Computed values

MS-PBEl run on LaRhPdSbAs in P4/nmm, neutral C interstitial, 30-atom cell finished: near-Fermi-level density of states (DOS, window half-width ≈ 0.4 eV) = 0.427 states/eV per atom
DFT-PBEsol run on Cu3Hf in #221 (remark: doubtful) finished: near-Fermi-level density of states (DOS, window half-width ≈ 0.4 eV) = 0.974 states/eV per atom
HSEsol+SOC run on Al2CrTi3C2 in #156 finished: near-Fermi-level density of states (DOS, window half-width ≈ 0.4 eV) = 0.318 states/eV per atom
rVV10 run on Ti4Te5S3 in #8 finished: near-Fermi-level density of states (DOS, window half-width ≈ 0.4 eV) = 0.492 states/eV per atom
BEEF-vdW run on Zn2Ca3Sr3 in #47 finished: near-Fermi-level density of states (DOS, window half-width ≈ 0.4 eV) = 1.000 states/eV per atom
SCAN+rVV10 run on Sc4Ir3RhPt4Zn4 in P-43m finished: near-Fermi-level density of states (DOS, window half-width ≈ 0.4 eV) = 0.297 states/eV per atom
DFT-r2SCAN run on CV2 in Pbcn, +2% uniaxial strain along [100] finished: near-Fermi-level density of states (DOS, window half-width ≈ 0.4 eV) = 0.604 states/eV per atom, total energy per atom referenced to zero strain = 4.337 meV/atom, σ_uniaxial (tensile > 0) = 6.465 GPa
DFT-r2SCAN run on In3Pd4 in #148, +2.25% uniaxial strain along [1-100], other dimensions held finished: near-Fermi-level density of states (DOS, window half-width ≈ 0.4 eV) = 0.347 states/eV per atom, total energy per atom referenced to zero strain = 4.417 meV/atom, σ_uniaxial (tensile > 0) = 3.409 GPa
AM05 run on RuC in #187 finished: near-Fermi-level density of states (DOS, window half-width ≈ 0.4 eV) = 0.584 states/eV per atom
DFT-r2SCAN run on InCr4NiSe8 in F-43m, neutral Se vacancy (next to 3 Cr and 1 Ni), 28-atom cell (remark: doubtful) finished: near-Fermi-level density of states (DOS, window half-width ≈ 0.4 eV) = 0.262 states/eV per atom, spin polarisation near the Fermi level = 54.22 %, total spin magnetic moment of the cell = 25.95 μB, max. atomic spin moment ms = 3.410 μB
DFT-r2SCAN run on Tl2CuAgCl6 in #139, neutral chlorine-site vacancy (site 2 of 2), 30-atom cell finished: near-Fermi-level density of states (DOS, window half-width ≈ 0.4 eV) = 0.293 states/eV per atom
HSEsol run on Sn3Zn5Sr2 in #99, neutral strontium-site vacancy (next to 4 Sn and 12 Zn), 30-atom cell finished: near-Fermi-level density of states (DOS, window half-width ≈ 0.4 eV) = 0.261 states/eV per atom
MS2 run on Pd3RhCa2Ge4 in #115 finished: near-Fermi-level density of states (DOS, window half-width ≈ 0.4 eV) = 0.443 states/eV per atom
SG4 run on MoPdPt in Cmme, 2 + 2 superlattice finished: near-Fermi-level density of states (DOS, window half-width ≈ 0.4 eV) = 0.735 states/eV per atom
PBEsol+SOC run on InAg2Sm in #139 finished: near-Fermi-level density of states (DOS, window half-width ≈ 0.4 eV) = 2.147 states/eV per atom, max. atomic spin moment ms = 5.387 μB, maximum absolute local orbital moment = 2.089 μB
DFT-PBEsol run on IrMo2WO8 in #10 finished: near-Fermi-level density of states (DOS, window half-width ≈ 0.4 eV) = 0.442 states/eV per atom